DFT results

| compound | symmetry | theory | cell volume [Å³] | number of atoms in the cell |
|---|---|---|---|---|
| MgCu8 | I4/mmm | r2SCAN | 217.3 | 18 |